1. Ti-Ag-In compound Ti12AgIn3 in P4/mmm, cadmium-for-indium substitution (Cd_In) (site 2 of 2), sublattice concentration 1/6: SOGGA11 DOS within ~0.4 eV of EF 1.392 states/eV per atom
2. C4H8AgNO3S2 in P2_1/c: r2SCAN+rVV10 46 component of the elastic stiffness tensor in Voigt notation 0.7 GPa
3. Ca2Eu2Bi2O (calcium europium bismuth oxide) in I4/mmm: r2SCAN+rVV10 calculated bandgap energy 0.00 eV
4. Ti4VMn5 in P4/mmm: r²SCAN Ti 3d projected DOS at the Fermi level (states/eV per Ti atom) 0.56, V 3d projected DOS at the Fermi level (states/eV per V atom) 0.34, Mn 3d projected DOS at the Fermi level (states/eV per Mn atom) 0.73
5. Ga2Al2BN5 in Imm2: PBEsol heat of formation -0.88 eV per atom
6. La-Rh-Zn compound LaRhZn11 in C2/m: r²SCAN volume-normalized absorption cross section of a small nanosphere in water (400–700 nm) 14 μm²/μm³, volume-normalized absorption cross section of a small nanosphere in water (700–1350 nm) 3.9 μm²/μm³
7. Mg2AgAlSe4 (magnesium silver aluminum selenide) in I-42m, +1.6% (001) biaxial strain: PET-OMAD-S (machine-learned potential) energy relative to the unstrained structure 1.818 meV atom⁻¹, average in-plane stress (σxx + σyy)/2 (tensile > 0) 0.675 GPa
8. wurtz-stannite Ag2CdGeS4: HSE06 + SOC Sa (undoped, 900 K) -487 μV/K, thermoelectric power of the undoped crystal parallel to the b axis at 900 K -856 μV/K, intrinsic Seebeck coefficient along the c axis at 900 K -867 μV/K
9. Ba6As2NS in P2_1/c: r2SCAN+rVV10 N NQCC (absolute value) 0.446 MHz, highest nuclear quadrupole resonance frequency of nitrogen 0.433 MHz, principal component of the electric field gradient at the sulfur site -1.53 ×10²¹ V/m², EFG asymmetry (S) 0.97, S NQCC (absolute value) 2.57 MHz, highest nuclear quadrupole resonance frequency of sulfur 1.47 MHz
10. Sc2InSb in I-4m2: r²SCAN number of 5s electrons per antimony atom in filled states 1.6, barycentre of the filled part of the Sb 5s band referenced to the Fermi energy -9.96 eV, number of 5p electrons per antimony atom in filled states 3.7, barycentre of the filled part of the Sb 5p band referenced to the Fermi energy -3.42 eV
11. Sr2MnZrS5 (strontium manganese zirconium sulfide) in Cmc2_1: r2SCAN shifted to the HSE06 gap refractive index in the long-wavelength limit 2.47, electronic dielectric constant 6.10, index of refraction at 589 nm 2.72, Δn (long-wavelength limit) 0.145, double refraction for 589 nm light 0.203, photon energy at which the direct absorption coefficient reaches 1 μm⁻¹ 2.07 eV
12. Pt2Ni5Ga2 in C2/m, (100) surface, 10.5 Å film: WC (remark: doubtful: it includes the strain energy of another functional's geometry) γ_surf 2.53 J/m²
13. AgCuCdSiSe4 in I-4, temperature: 300: PBEsol κ_lat,c (300 K, BTE, PBEsol) 1.16 W/(m·K)
14. SiSn in C2, (100) surface, 13.2 Å film, hydrogen-capped: optB88-vdW conduction band minimum below the vacuum level 3.59 eV
15. Ba-Pd-Cu compound Ba2PdCu3 in Fmmm: r²SCAN principal component of the electric field gradient at the palladium site 7.51 ×10²¹ V/m², EFG asymmetry (Pd) 0.03, Pd NQCC (absolute value) 120 MHz, highest nuclear quadrupole resonance frequency of palladium 35.9 MHz
16. Zr-Fe-Al compound Zr2Fe3Al in R-3m: r²SCAN 11 component of the elastic stiffness tensor in Voigt notation 250 GPa, 12 component of the elastic stiffness tensor in Voigt notation 88.3 GPa, 13 component of the elastic stiffness tensor in Voigt notation 64.5 GPa, 33 component of the elastic stiffness tensor in Voigt notation 240 GPa, 44 component of the elastic stiffness tensor in Voigt notation 59.0 GPa, 14 component of the elastic stiffness tensor in Voigt notation 0.4 GPa
17. CuUI6 (copper uranium iodide) in C2: r2SCAN+rVV10 U-projected spin moment magnitude from a calculation with spin-orbit coupling 1.35 Bohr magnetons
18. Y2Rh2Ga in Immm: r²SCAN Bader volume averaged over Y sites 15.7 Å^3, Bader volume averaged over Rh sites 24.9 Å^3, Bader volume averaged over Ga sites 18.6 Å^3
19. TmCrB4 (thulium chromium boride) in Pbam: r²SCAN dNN(B–B) 1.72 Å, minimum chromium–boron bond distance d_min 2.26 Å, minimum thulium–boron bond distance d_min 2.59 Å
20. TiPtGe(100)/BaZrO3(100) heterointerface, fit 2: r2SCAN+rVV10 with HSE06 band edges valence-band edge of the film above that of the substrate 4.01 eV, conduction-band edge of the film above that of the substrate 0.833 eV
21. K2ZnBr4 in P21/m: r2SCAN+rVV10 E above hull 0.0 meV atom⁻¹, atomization energy per atom 2.95 eV per atom, ρ 3.44 g/cc
22. double perovskite Cs2NaErCl6, barium-for-cesium substitution (Ba_Cs): r2SCAN+rVV10 with HSE06 band edges (remark: further charges may be stable; 4f levels left out) charge-state transition level (1+/0) referenced to the VBM 5.40 eV, donor ionization energy (1+/0) 1.32 eV
23. ZnWO4(010) covered by Ru(0001): r2SCAN+rVV10 (remark: this method failed a lab check: a work of adhesion's change between two substrates) work of separation 1.43 J/m², adhesion energy Wad (capped at twice the metal's surface energy) 1.43 J/m², θc 124 degrees
24. PtAl(110)/orthorhombic SrZrO3(001) interface: r2SCAN+rVV10 smallest cross-interface atomic separation 1.74 Å, interface dipole 1.76 eV